Computed values

AlTe in P-3m1 was studied in r²SCAN+rVV10, where its total magnetic moment equals 0.00 μB per formula unit.

Within DFT (r2SCAN), VAuCu₂Se₄ in P4̄2c is found to have a total magnetic moment per formula unit of 0.00 μB.